formula & symmetry & method & remark & result \\
\hline
intermetallic NdMg₂La & Fm3̄m & PET-OMat-S (machine-learned potential) & not the ground state & volume of the conventional unit cell (Z = 4) 485.2 Å³; volume per atom 30.32 Å³ \\
Ti₃Co₃GeSi₂ & P6̄2m & SCAN & doubtful & unit cell volume (9 atoms) 116.3 Å³ \\
orthorhombic FeS₂ & - & DFT (r2SCAN) & - & unit cell volume (6 atoms) 80.83 Å³ \\
LuCuCoAsP & C222₁ & DFT (PBEsol) & - & conventional cell volume (20 atoms) 289.9 Å³ \\
intermetallic Hf₂OsAl₃ & P6₃/mmc & optPBE-vdW & - & cell volume 203.5 Å³; number of formula units Z 2 \\
CaSbO2I & P21/m & r2SCAN+rVV10 & - & cell volume (Z = 2) 218.0 Å³ \\
HfSnO4 & Cmmm & DFT (PBE) & - & volume of the conventional unit cell (12 atoms) 152.6 Å³ \\
intermetallic TaNb₁₁ & Immm & DFT (PBEsol) & - & volume of the conventional unit cell 419.5 Å³; number of formula units Z 2; volume per atom 17.48 Å³ \\
intermetallic LaYAgCu & P4mm & SCAN+rVV10 & - & unit cell volume 93.85 Å³; number of atoms in the cell 4 \\
intermetallic Ca₃ScMg₄ & P4/mmm & DFT (r2SCAN) & - & volume of the unit cell (8 atoms) 232.7 Å³; volume per atom 29.09 Å³ \\
In₆AsSb₅ & P3m1 & SevenNet-0 (machine-learned potential) & - & unit cell volume (Z = 1) 424.2 Å³; volume per atom 35.35 Å³ \\
In2GaPAs2 & Imm2 & DFT-LDA & - & unit cell volume 299.2 Å³; number of atoms in the cell 12 \\
Ca₂SiO₄ & P6₃mc & DFT (PBEsol) & - & cell volume V 191.6 Å³; number of formula units Z 2 \\
fluorite-type SnO₂ & - & DFT (PBEsol) & - & unit cell volume 131.8 Å³; number of atoms in the cell 12; volume per atom 10.99 Å³ \\
Na₂GeSeS₂ & Cmc2₁ & DFT (r2SCAN) & - & cell volume (Z = 4) 632.2 Å³; volume per atom 26.34 Å³ \\
La₁₇GdO₂₄Cl₆ & P2/m & DFT (r2SCAN) & - & volume of the conventional unit cell 928.8 Å³; number of atoms in the cell 48 \\